{"formula": "tetragonal Ca8Pt5Au", "sg": "I-4", "xc": "DFT-HSE06", "electronic DOS in a window of about ±0.4 eV centered on the Fermi energy [states/eV per atom]": 0.342}
{"formula": "cubic Ni3Se4", "sg": "Fd-3m", "case": "+1.5% equibiaxial strain in (001), other strain components zero", "xc": "DFT-r2SCAN", "electronic DOS in a window of about ±0.4 eV centered on the Fermi energy [states/eV per atom]": 0.622, "E_strained − E_unstrained [meV/atom]": 5.605, "⟨σ_∥⟩ (tension positive) [GPa]": 3.275}